{"compound": "C3H5N9O3", "space_group": "P21", "method": "r2SCAN+rVV10", "convex hull distance ΔE_hull [meV atom⁻¹]": 467, "cohesive energy Ec [eV/atom]": 4.36, "ρ [g cm⁻³]": 1.87}
{"compound": "ReFeF6", "space_group": "C2/m", "method": "r2SCAN+U", "convex hull distance ΔE_hull [meV atom⁻¹]": 9, "ρ [g cm⁻³]": 5.16, "E_form (SOC) [eV/atom]": -2.402}